sodium barium aluminum sulfide (NaBaAlS3) (Pnma) | r²SCAN | Ba-site Vzz -6.93 ×10²¹ V/m² | (Vxx − Vyy)/Vzz at the Ba site 0.98 | Ba quadrupolar coupling constant CQ (absolute value) 39.5 MHz | highest pure quadrupole resonance frequency of barium 22.7 MHz
HfPt7 (I4/mmm) | r²SCAN | Hf-site Vzz -4.26 ×10²¹ V/m² | (Vxx − Vyy)/Vzz at the Hf site 0.00 | Hf quadrupolar coupling constant CQ (absolute value) 347 MHz | highest pure quadrupole resonance frequency of hafnium 74.4 MHz
Na2HgOBr2 (Cmcm) | r2SCAN+rVV10 | Na-site Vzz -1.34 ×10²¹ V/m² | (Vxx − Vyy)/Vzz at the Na site 0.40 | Na quadrupolar coupling constant CQ (absolute value) 3.37 MHz | highest pure quadrupole resonance frequency of sodium 1.73 MHz | O-site Vzz -12.5 ×10²¹ V/m² | (Vxx − Vyy)/Vzz at the O site 0.33
LiGaBr4 (P21/c) | r2SCAN+rVV10 | Li-site Vzz 0.036 ×10²¹ V/m² | (Vxx − Vyy)/Vzz at the Li site 0.62 | Li quadrupolar coupling constant CQ (absolute value) 0.034 MHz | highest pure quadrupole resonance frequency of lithium 0.018 MHz | Ga-site Vzz 2.41 ×10²¹ V/m² | (Vxx − Vyy)/Vzz at the Ga site 0.97
BaAg(SO4)2 (C2/m) | r²SCAN | S-site Vzz -2.78 ×10²¹ V/m² | (Vxx − Vyy)/Vzz at the S site 0.27 | S quadrupolar coupling constant CQ (absolute value) 4.67 MHz | highest pure quadrupole resonance frequency of sulfur 2.36 MHz
La2SiN3 (Cmce) | r²SCAN | Si-site Vzz -1.41 ×10²¹ V/m² | (Vxx − Vyy)/Vzz at the Si site 0.21
Zr3NiN (Cmcm) | r²SCAN | Ni-site Vzz -4.26 ×10²¹ V/m² | (Vxx − Vyy)/Vzz at the Ni site 0.85 | Ni quadrupolar coupling constant CQ (absolute value) 16.7 MHz | highest pure quadrupole resonance frequency of nickel 9.29 MHz | N-site Vzz -0.43 ×10²¹ V/m² | (Vxx − Vyy)/Vzz at the N site 0.77
Zr2SiAsSe2 (P-4m2) | r2SCAN+rVV10 | Zr-site Vzz 2.18 ×10²¹ V/m² | (Vxx − Vyy)/Vzz at the Zr site 0.14 | Zr quadrupolar coupling constant CQ (absolute value) 9.29 MHz | highest pure quadrupole resonance frequency of zirconium 2.78 MHz | Si-site Vzz -6.93 ×10²¹ V/m² | (Vxx − Vyy)/Vzz at the Si site 0.00
CrPt12Sn3 (P4/mmm) | r²SCAN | Cr-site Vzz -1.15 ×10²¹ V/m² | (Vxx − Vyy)/Vzz at the Cr site 0.00 | Cr quadrupolar coupling constant CQ (absolute value) 4.16 MHz | highest pure quadrupole resonance frequency of chromium 2.08 MHz
Au3Bi2Sb2 (C2/m) | r2SCAN+rVV10 | Bi-site Vzz -19.6 ×10²¹ V/m² | (Vxx − Vyy)/Vzz at the Bi site 0.63 | Bi quadrupolar coupling constant CQ (absolute value) 200 MHz | highest pure quadrupole resonance frequency of bismuth 32.2 MHz | Sb-site Vzz 9.09 ×10²¹ V/m² | (Vxx − Vyy)/Vzz at the Sb site 0.20
Y3Pd3InAl2 (Amm2) | r²SCAN | In-site Vzz -2.86 ×10²¹ V/m² | (Vxx − Vyy)/Vzz at the In site 0.60 | In quadrupolar coupling constant CQ (absolute value) 53.4 MHz | highest pure quadrupole resonance frequency of indium 8.63 MHz | Al-site Vzz 0.41 ×10²¹ V/m² | (Vxx − Vyy)/Vzz at the Al site 0.68
Ba2CdS2I2 (I4/mmm) | r2SCAN+rVV10 | Ba-site Vzz -1.80 ×10²¹ V/m² | (Vxx − Vyy)/Vzz at the Ba site 0.00 | Ba quadrupolar coupling constant CQ (absolute value) 10.2 MHz | highest pure quadrupole resonance frequency of barium 5.12 MHz | Cd-site Vzz 19.4 ×10²¹ V/m² | (Vxx − Vyy)/Vzz at the Cd site 0.00
Ba2MnTaO6 (C2/c) | r2SCAN+U | Ba-site Vzz 2.98 ×10²¹ V/m² | (Vxx − Vyy)/Vzz at the Ba site 0.94 | Ba quadrupolar coupling constant CQ (absolute value) 17.0 MHz | highest pure quadrupole resonance frequency of barium 9.68 MHz | Mn-site Vzz -3.82 ×10²¹ V/m² | (Vxx − Vyy)/Vzz at the Mn site 0.38
Li3BrCl2 (Fdd2) | r²SCAN | Br-site Vzz -0.87 ×10²¹ V/m² | (Vxx − Vyy)/Vzz at the Br site 0.20 | Br quadrupolar coupling constant CQ (absolute value) 6.52 MHz | highest pure quadrupole resonance frequency of bromine 3.28 MHz
copper cobalt indium selenide (CuCo4InSe8) (F-43m) | r²SCAN | Cu-site Vzz 0.00 ×10²¹ V/m² | Co-site Vzz -2.22 ×10²¹ V/m² | (Vxx − Vyy)/Vzz at the Co site 0.00 | Co quadrupolar coupling constant CQ (absolute value) 22.5 MHz | highest pure quadrupole resonance frequency of cobalt 4.83 MHz | In-site Vzz 0.00 ×10²¹ V/m²
AgAuSnSe4 (Imma) | r2SCAN+rVV10 | Ag-site Vzz -5.11 ×10²¹ V/m² | Sn-site Vzz -11.5 ×10²¹ V/m² | (Vxx − Vyy)/Vzz at the Sn site 0.23
RbFe(SO4)2 (C2/m) | r2SCAN+U | Rb-site Vzz -3.40 ×10²¹ V/m² | (Vxx − Vyy)/Vzz at the Rb site 0.44 | Rb quadrupolar coupling constant CQ (absolute value) 11.0 MHz | highest pure quadrupole resonance frequency of rubidium 5.67 MHz | Fe-site Vzz 1.66 ×10²¹ V/m² | (Vxx − Vyy)/Vzz at the Fe site 0.32
C2HAg2ClN2S2 (P21/c) | r2SCAN+rVV10 | H-site Vzz 2.65 ×10²¹ V/m² | (Vxx − Vyy)/Vzz at the H site 0.09 | H quadrupolar coupling constant CQ (absolute value) 0.183 MHz | highest pure quadrupole resonance frequency of hydrogen 0.142 MHz | Cl-site Vzz -2.63 ×10²¹ V/m² | (Vxx − Vyy)/Vzz at the Cl site 0.29
ordered Hf0.5Zr0.5Ir (Cmcm) | r²SCAN | Zr-site Vzz 3.31 ×10²¹ V/m² | (Vxx − Vyy)/Vzz at the Zr site 0.37
rubidium lithium aluminum chloride (RbLiAl2Cl8) (R-3) | r2SCAN+rVV10 | Rb-site Vzz 0.29 ×10²¹ V/m² | (Vxx − Vyy)/Vzz at the Rb site 0.00 | Rb quadrupolar coupling constant CQ (absolute value) 0.928 MHz | highest pure quadrupole resonance frequency of rubidium 0.464 MHz | Li-site Vzz -0.009 ×10²¹ V/m² | (Vxx − Vyy)/Vzz at the Li site 0.00
Y-Sn compound Y2Sn (Pnma) | r²SCAN | Sn-site Vzz 10.6 ×10²¹ V/m² | (Vxx − Vyy)/Vzz at the Sn site 0.53
ZrSn(PO4)2 (C2/m) | r²SCAN | Zr-site Vzz -8.46 ×10²¹ V/m² | (Vxx − Vyy)/Vzz at the Zr site 0.25 | Zr quadrupolar coupling constant CQ (absolute value) 36.0 MHz | highest pure quadrupole resonance frequency of zirconium 10.7 MHz | Sn-site Vzz -9.78 ×10²¹ V/m² | (Vxx − Vyy)/Vzz at the Sn site 0.50
cesium scandium fluoride (CsScF4) (Cmcm) | r²SCAN | Cs-site Vzz -7.27 ×10²¹ V/m² | (Vxx − Vyy)/Vzz at the Cs site 0.32 | Cs quadrupolar coupling constant CQ (absolute value) 0.603 MHz | highest pure quadrupole resonance frequency of cesium 0.128 MHz | Sc-site Vzz -4.61 ×10²¹ V/m² | (Vxx − Vyy)/Vzz at the Sc site 0.01
Sc2MgAg2Au2In (P-4m2) | r²SCAN | In-site Vzz 2.12 ×10²¹ V/m² | (Vxx − Vyy)/Vzz at the In site 0.00 | In quadrupolar coupling constant CQ (absolute value) 39.5 MHz | highest pure quadrupole resonance frequency of indium 6.58 MHz